Cu3Ag3Sb2 in Pmm2 was studied in PBE, where its cell volume (8 atoms) equals 145.8 Å³.
Within PBEsol, SnSi2O6 in C222 is found to have a cell volume of 291.9 Å³ and a number of formula units Z of 2.
Within r2SCAN, B3AlN4 in Cm is found to have a cell volume of 118.3 Å³, a number of atoms in the cell of 16 and a volume per atom of 7.391 Å³.
Within r2SCAN+rVV10, Ga3RuMg2 in R-3m is found to have a cell volume (hexagonal axes) of 292.1 Å³ and a number of atoms in the cell of 18.
Within HISS, body-centered cubic V is found to have a cell volume of 25.80 Å³ and a number of atoms in the cell of 2.
Within SCAN+rVV10, SrTeV2O8 in C2/m (remark: doubtful: the cell may not be fully relaxed) is found to have a cell volume of 364.4 Å³ and a number of formula units Z of 2.
MgTeCl6 in P-31m was studied in r2SCAN+rVV10, where its cell volume equals 427.8 Å³ and its number of atoms in the cell equals 16.
MoReTe4 in P-3m1 was studied in rev-vdW-DF2, where its cell volume (12 atoms) equals 305.9 Å³.